Computed values

When CsFeMo2O8 (cesium iron molybdenum oxide) (#147) (temperature: 300 K) is calculated with r2SCAN+U, the median speed of heat-carrying phonons along the lowest-κ direction is 1.2 km/s. When a neutral Ga vacancy (site 2 of 2) in Zn3Ga2Ge3N8 (#81) (32-atom simulation cell) is calculated with LDA (remark: doubtful: the moment doesn't fit the electron count, so bands are partly filled on this k-mesh), the net μ_spin per cell is 1.624 μ_B and the highest spin moment of any atom is 0.371 μ_B.